DFT results

Crystal	Space group	Theory	Vibrational entropy (50 K) [J/(mol K)]	Vibrational entropy (100 K) [J/(mol K)]	Vibrational entropy (200 K) [J/(mol K)]	Vibrational entropy (298 K) [J/(mol K)]	Vibrational entropy (600 K) [J/(mol K)]	Vibrational entropy (1000 K) [J/(mol K)]
Sr2GdO4	Pbam	DFT (r2SCAN)	13.3	49.7	123.9	182.0	295.4	382.9